hexagonal NiNb₃S₆(0001) surface (P6₃22, no. 182), a half-occupied layer of Ni termination above 3 S by r2SCAN => m_loc of the uppermost Ni sites 0.83 Bohr magnetons
monoclinic Ag₂ZnZr₂F₁₄(100) surface (C2/m, no. 12), F (out of AgF₃) termination above AgF₂ (out of AgF₃) and Zr by r2SCAN => m_loc of the uppermost Ag sites 0.42 Bohr magnetons
monoclinic NaPr₂OsO₆(001) surface (P2₁/c, no. 14), a half-occupied layer of Pr termination above O by r2SCAN (remark: 4f moments left out) => m_loc of the uppermost Os sites 1.31 Bohr magnetons
pseudolyonsite (Cu₃V₂O₈), (010) facet, O (out of CuO) termination above Cu (out of CuO), O, V, CuO₄, V, O and CuO by r2SCAN => m_loc of the uppermost Cu sites 0.55 Bohr magnetons
tetragonal U₃Si₂C₂(101) surface (I4/mmm, no. 139), Si termination above C by r2SCAN => m_loc of the uppermost U sites 1.83 Bohr magnetons
orthorhombic Lu₂Cu₂O₅(100) surface (Pna2₁, no. 33), a half-occupied layer of O termination above Cu, Lu, a half-occupied layer of O, O, 2 O, Lu, Cu, Cu, Lu, 2 O, O, 2 O, Lu, Cu, Cu, Lu, 2 O, O, 2 O, Lu, Cu, Cu, Lu, 2 O and O by r2SCAN => m_loc of the uppermost Cu sites 0.54 Bohr magnetons
cubic CoF₂(331) surface (Fm-3m, no. 225), a half-occupied layer of F termination above a half-occupied layer of Co, a half-occupied layer of F and F by r2SCAN+U => m_loc of the uppermost Co sites 2.62 Bohr magnetons
monoclinic Mg₅NiO₆(131) surface (C2/m, no. 12), Mg₅NiO₆ termination above Mg₅NiO₆ by r2SCAN+U => m_loc of the uppermost Ni sites 1.67 Bohr magnetons
Ba3V2O7 (I4/mmm), (112) surface, ending in BaO over 2 O by r2SCAN+U => m_loc of the uppermost V sites 0.68 Bohr magnetons
triclinic AgAuF₅(011) surface (P-1, no. 2), F termination above F and AgAuF by r2SCAN => m_loc of the uppermost Ag sites 0.39 Bohr magnetons
orthorhombic SrCo(AsO₄)(OH) (P2₁2₁2₁, no. 19), (010) facet, O termination above H and 2 O by r2SCAN+U => m_loc of the uppermost Co sites 2.51 Bohr magnetons
BaMn2Sn2 (I4/mmm), (103) surface, ending in Mn over Sn by r2SCAN => m_loc of the uppermost Mn sites 4.20 Bohr magnetons
trigonal CoBr₂(10-11) surface (P-3m1, no. 164), a half-occupied layer of Co termination above Br by r2SCAN+U+rVV10 => m_loc of the uppermost Co sites 2.49 Bohr magnetons
orthorhombic PuCoAl(011) surface (Amm2, no. 38), Pu termination above Co, Al and PuCoAl by r2SCAN => m_loc of the uppermost Pu sites 4.85 Bohr magnetons, m_loc of the uppermost Co sites 0.87 Bohr magnetons
MgIrAsO6 (P-31c), (0001) surface, ending in half a plane of Mg over 3 O by r2SCAN => m_loc of the uppermost Ir sites 0.73 Bohr magnetons
rhombohedral GdOF(01-12) surface, OF termination above Gd by r2SCAN => m_loc of the uppermost Gd sites 6.83 Bohr magnetons
cubic Co₃FeS₄(100) surface (P-43m, no. 215), a half-occupied layer of Co termination above 2 S by r2SCAN => m_loc of the uppermost Co sites 2.02 Bohr magnetons, m_loc of the uppermost Fe sites 2.94 Bohr magnetons
trigonal Cr₂Te₃(0001) surface (P-31c, no. 163), a half-occupied layer of Cr termination above 3 Te by r2SCAN => m_loc of the uppermost Cr sites 3.75 Bohr magnetons
hexagonal TiPo(10-10) surface (P6₃/mmc, no. 194), Po termination above 2 Ti by r2SCAN => m_loc of the uppermost Ti sites 1.45 Bohr magnetons
triclinic SnVO(PO₄) (P-1, no. 2), (100) facet, O termination above Sn by r2SCAN+U => m_loc of the uppermost V sites 1.50 Bohr magnetons
tetragonal UCu₄Al₈(110) surface (I4/mmm, no. 139), a half-occupied layer of Cu termination above 2 Al by r2SCAN => m_loc of the uppermost U sites 2.45 Bohr magnetons